According to PET-OMAD-S (machine-learned potential), Al₂GaAs₃ (Immm, #71) has a lowest optical phonon at the zone centre (negative if imaginary) of 67.51 cm⁻¹.
At the r2SCAN+rVV10 level, K₂ICl (R3̄m, #166) shows a nearest neighbours (K–Cl) of 3.18 Å and a nearest neighbours (K–I) of 3.45 Å.
According to MS-PBEl, TiCeGe (P4/nmm, #129) has a density of states within about 0.2 eV of the Fermi level of 1.507 states/eV per atom, a spin polarisation near the Fermi level of 55.10 % and a largest spin moment on one atom of 0.849 μB.
According to r²SCAN, Zr6Zn5Ga (Immm) has a reflectance (450 nm) of 53 %, a reflectance (550 nm) of 57 %, a reflectance (633 nm) of 57 % and a reflectance (650 nm) of 56 %.
At the the study of a defect (r2SCAN, along one configuration coordinate) level, Ag on Mg's site in MgBeSi2P4 (I-4) shows a width of the defect's emission band at half its height, at 300 K of 0.23 eV and a defect's Huang-Rhys factor of 3.2.
At the r²SCAN level, NbNaO₃ (R3c, #161) (remark: signs depend on the cell's orientation) shows a second-harmonic coefficient (d33) of -19.8 pm/V, a second-harmonic coefficient (d31) of -10.1 pm/V and a second-harmonic coefficient (d22) of -3.57 pm/V.
According to r2SCAN with HSE06 band edges, LaPb₃ on gallium phosphide (110) (remark: this method failed its lab check) has an electron barrier of 1.12 eV and a hole barrier of 1.11 eV.
At the SCAN level, Ta3Mo2 (I4/mmm) shows a density of states within about 0.2 eV of the Fermi level of 0.827 states/eV per atom.
At the optB88-vdW level, Ir₂NbTaLa (F222, #22) shows a volume of 21.5 Å³/atom.
According to r²SCAN, the (201̄) surface of ReMgSr₂O₆ (C2/m, #12) (terminated by a half-occupied layer of Mg over SrO₂) has a tensile surface stress averaged over directions of -0.9 N/m.
At the r2SCAN+rVV10 level, AuIrTe4 (P2/m) shows an electrons per atom (filled shells, Au 5d) of 9.5, a band centre from the Fermi level (filled shells, Au 5d) of -5.26 eV, an electrons per atom (filled shells, Ir 5d) of 8.0, a band centre from the Fermi level (filled shells, Ir 5d) of -3.30 eV, an electrons per atom (filled shells, Te 5s) of 1.9 and a band centre from the Fermi level (filled shells, Te 5s) of -11.97 eV.
According to r²SCAN, a dilute Ni solute in delta-WN (P6̄m2, #187) (remark: it replaces W) has a heat of solution at saturation of -1.05 eV and a change of volume of -1.7 Å³ per solute atom.